{"formula": "rutile GeO2", "sg": "P42/mnm", "case": "As on Ge's site next to F on O's site", "xc": "r²SCAN", "metastable transition level above valence band (+2/+1) [eV]": 1.88, "metastable transition level above valence band (+1/0) [eV]": 1.69}
{"formula": "wurtzite AlN", "sg": "P63mc", "case": "C on N's site next to Ti on Al's site", "xc": "r²SCAN", "metastable transition level above valence band (+3/+2) [eV]": -0.90}
{"formula": "monoclinic HfO2", "sg": "P21/c", "case": "Ca on Hf's site next to Ti on Hf's site", "xc": "HSE06", "metastable transition level above valence band (-1/-2) [eV]": 1.04, "metastable transition level below conduction band (-1/-2) [eV]": 4.65}
{"formula": "hexagonal boron nitride", "case": "Al incorporated on the B sublattice", "xc": "r²SCAN", "metastable transition level above valence band (0/-1) [eV]": 4.56}
{"formula": "MgO", "sg": "Fm-3m", "case": "N on O's site next to a vacancy of Mg", "xc": "HSE06", "remark": "N_O–v_Mg(+5) may not be converged; N_O–v_Mg can rearrange into a lower defect", "metastable transition level above valence band (+5/+4) [eV]": 0.69, "metastable transition level below conduction band (+5/+4) [eV]": 5.85}
{"formula": "monoclinic zirconium(IV) oxide", "sg": "P21/c", "case": "Mg-Nb pair (Mg_{Zr}–Nb_{Zr})", "xc": "HSE06", "metastable transition level above valence band (0/-1) [eV]": 0.85, "metastable transition level below conduction band (0/-1) [eV]": 4.36}
{"formula": "ordered Hf0.5Zr0.5O2", "sg": "Pc", "case": "W-Y pair (W_{Hf}–Y_{Hf}), an ordered alloy", "xc": "HSE06", "metastable transition level above valence band (-2/-3) [eV]": 5.17, "metastable transition level below conduction band (-2/-3) [eV]": 0.42}
{"formula": "alpha-aluminum(III) oxide", "case": "interstitial H atom", "xc": "r²SCAN", "metastable transition level above valence band (+1/0) [eV]": 5.10, "metastable transition level above valence band (0/-1) [eV]": 4.18}
{"formula": "cubic Sc2O3", "sg": "Ia-3", "case": "Zr on Sc's site next to a vacancy of Sc", "xc": "HSE06", "remark": "the host may rearrange around Zr_Sc–v_Sc(+1)", "metastable transition level above valence band (+1/0) [eV]": 1.84, "metastable transition level below conduction band (+1/0) [eV]": 3.86}
{"formula": "α-quartz SiO2", "sg": "P3221", "case": "interstitial F next to interstitial F", "xc": "HSE06", "metastable transition level above valence band (-1/-2) [eV]": 3.05, "metastable transition level below conduction band (-1/-2) [eV]": 4.73}
{"formula": "indium gallium zinc oxide", "sg": "P2/m", "case": "vacancy on the Zn sublattice, an ordered alloy", "xc": "HSE06", "remark": "the host may rearrange around v_Zn(+1); a lower state of v_Zn(+1) may be missing", "metastable transition level above valence band (+1/0) [eV]": 1.27, "metastable transition level below conduction band (+1/0) [eV]": 1.72}
{"formula": "β-gallium sesquioxide", "sg": "C2/m", "case": "C-S pair (C_{O}–S_{O})", "xc": "HSE06", "metastable transition level above valence band (+3/+2) [eV]": 1.62, "metastable transition level below conduction band (+3/+2) [eV]": 2.56, "metastable transition level above valence band (+2/+1) [eV]": 2.21, "metastable transition level below conduction band (+2/+1) [eV]": 1.98, "metastable transition level above valence band (+1/0) [eV]": 1.61, "metastable transition level below conduction band (+1/0) [eV]": 2.57}
{"formula": "gallium mononitride", "case": "Ca-Ca pair (Ca_{Ga}–Ca_{Ga})", "xc": "HSE06", "remark": "the host may rearrange around Ca_Ga–Ca_Ga(+1)", "metastable transition level above valence band (+1/0) [eV]": 0.57, "metastable transition level below conduction band (+1/0) [eV]": 2.63}
{"formula": "zinc-blende CdTe", "sg": "F-43m", "case": "vacancy of Cd next to a vacancy of Cd", "xc": "r²SCAN", "remark": "v_Cd–v_Cd(0) can rearrange into a lower defect; the host may rearrange around v_Cd–v_Cd(0); v_Cd–v_Cd can rearrange into a lower defect", "metastable transition level above valence band (0/-1) [eV]": 0.64}